Calculated properties

DFT (r2SCAN) run on tetragonal Pd4La2CaGe3 (P-4m2) finished: G-modulus = 22.0 GPa, Young's modulus = 61.0 GPa, Poisson's coefficient ν = 0.39, ρ_calc = 7.68 g/cm^3, bulk modulus = 90.9 GPa, universal anisotropy index A^U = 0.44
DFT (r2SCAN) run on cubic Mn2CuSe2S2 (F-43m) finished: G-modulus = 29.0 GPa, Young's modulus = 77.3 GPa, Poisson's coefficient ν = 0.34, ρ_calc = 4.98 g/cm^3, bulk modulus = 78.2 GPa, universal anisotropy index A^U = 0.59